Simulation summary

Calculations on Tl2PbHfSe4 (C2/c) with PBEsol, on the structure from r2SCAN+rVV10, of the electrons alone yield a refractive index n (PBEsol) of 3.502 and an optical birefringence from the PBEsol functional of 0.129.